Computed values

formula; symmetry; theory; result
Ba2Zn4Al3Sn intermetallic; P-4m2; r²SCAN; "electrons per atom (filled shells, Sn 5s) 1.6; band centre from the Fermi level (filled shells, Sn 5s) -7.30 eV; electrons per atom (filled shells, Sn 5p) 3.4; band centre from the Fermi level (filled shells, Sn 5p) -2.77 eV"
cesium gallium sulfide CsGa3S5; P21/c; r2SCAN+rVV10; "electrons per atom (filled shells, Cs 5p) 6.0; band centre from the valence band top (filled shells, Cs 5p) -7.15 eV; electrons per atom (filled shells, Ga 4s) 0.9; band centre from the valence band top (filled shells, Ga 4s) -7.26 eV; electrons per atom (filled shells, Ga 4p) 1.7; electrons per atom (filled shells, S 3p) 4.7"
zirconium manganese antimonide ZrMnSb2; C2/m; r²SCAN; "electrons per atom (filled shells, Zr 4d) 3.2; band centre from the Fermi level (filled shells, Zr 4d) -2.12 eV; electrons per atom (filled shells, Mn 3d) 5.6; band centre from the Fermi level (filled shells, Mn 3d) -3.07 eV; electrons per atom (filled shells, Sb 5s) 1.7; band centre from the Fermi level (filled shells, Sb 5s) -9.48 eV"
lanthanum palladium copper phosphide LaPdCuP2; I-4m2; r²SCAN; "electrons per atom (filled shells, Cu 3d) 9.7; band centre from the Fermi level (filled shells, Cu 3d) -3.80 eV; electrons per atom (filled shells, P 3p) 3.7; band centre from the Fermi level (filled shells, P 3p) -4.81 eV"
barium chromium tantalum oxide Ba3CrTa2O9; C2/m; r2SCAN+U; "electrons per atom (filled shells, O 2p) 5.0; band centre from the valence band top (filled shells, O 2p) -4.72 eV"
CePd6Cd intermetallic; P4/mmm; r²SCAN; "electrons per atom (filled shells, Cd 4d) 10; band centre from the Fermi level (filled shells, Cd 4d) -8.75 eV"
Ba8As5F; I-4; r2SCAN+rVV10; "electrons per atom (filled shells, F 2p) 5.8; band centre from the valence band top (filled shells, F 2p) -5.02 eV"
Sr3Ni4Ir2As6; Immm; r²SCAN; "electrons per atom (filled shells, Ni 3d) 8.9; band centre from the Fermi level (filled shells, Ni 3d) -2.25 eV; electrons per atom (filled shells, Ir 5d) 8.1; band centre from the Fermi level (filled shells, Ir 5d) -3.31 eV; electrons per atom (filled shells, As 4s) 1.7; band centre from the Fermi level (filled shells, As 4s) -11.92 eV"